{"formula": "C10H10O4", "sg": "P-1", "xc": "r²SCAN+rVV10", "unit cell volume (48 atoms) [Å³]": 449.8}